DFT results

r²SCAN gives Ba$_6$PtAgAu$_2$ in #146 a ρλ product along the least favorable axis of 51.2 ×10⁻¹⁶ Ω m².
r²SCAN predicts that Ca6Zn2Ga in Immm has a ρλ product along the least favorable axis of 38.0 ×10⁻¹⁶ Ω m² and a spin polarisation of the current of 18 %.
r²SCAN predicts that FePd6Zn5 in C2/m has a ρλ product along the least favorable axis of 35.0 ×10⁻¹⁶ Ω m².
r²SCAN gives ZrAsP in #62 a ρλ product along the least favorable axis of 140 ×10⁻¹⁶ Ω m².
r²SCAN gives Ni3GeS in Pmc21 a ρλ product along the least favorable axis of 35.6 ×10⁻¹⁶ Ω m².
r²SCAN+U gives AgNiF$_4$ in #65 a ρλ product along the least favorable axis of 107 ×10⁻¹⁶ Ω m² and a spin polarisation of the current of 100 %.
r²SCAN gives ZrTi$_2$Pd$_4$As$_4$ in #6 a ρλ product along the least favorable axis of 249 ×10⁻¹⁶ Ω m².
r²SCAN predicts that Ir$_3$PtB$_3$ in #148 has a ρλ product along the least favorable axis of 42.7 ×10⁻¹⁶ Ω m².
r²SCAN gives In12Ga3Sn in Pmmm a ρλ product along the least favorable axis of 9.49 ×10⁻¹⁶ Ω m².
r²SCAN predicts that TiPd$_2$CuAu in #11 has a ρλ product along the least favorable axis of 20.0 ×10⁻¹⁶ Ω m².
r²SCAN+rVV10 gives Tl4As in P4/nbm a ρλ product along the least favorable axis of 35.0 ×10⁻¹⁶ Ω m².
r²SCAN gives YPd$_4$Ga$_8$ in #139 a ρλ product along the least favorable axis of 20.5 ×10⁻¹⁶ Ω m².